Formula  Symmetry  Theory  Result
AgMg5  I4/mcm  HSE06  conventional cell volume 547.7 Å³; number of atoms in the cell 24
Ag3Cu3Sn2  R3m  r2SCAN  conventional cell volume (hexagonal axes, 24 atoms) 396.9 Å³